Computed values

Crystal	Symmetry	Method	Remark	Result
AgCu2RuF8	P-1	DFT-r2SCAN	-	shear modulus G 16.5 GPa; Young's modulus 44.7 GPa; negative ratio of transverse to axial strain 0.35; mass per unit volume 5.17 g/cm3; inverse volume compressibility 46.6 GPa; elastic anisotropy index Aᵁ 3.3
CdMgSi2P4	I-4, #82	DFT-r2SCAN	signs depend on the cell's orientation	r41^ion 0.03 pm/V; r63^ion 0.05 pm/V; r13^ion -0.03 pm/V; r51^ion 0.03 pm/V
Rh5Ni3	Cmmm, #65	DFT-r2SCAN	-	formation energy 0.0 eV atom⁻¹
Bi3TeO9B	P63, #173	DFT-PBE	-	theoretical minimum direct energy gap 2.82 eV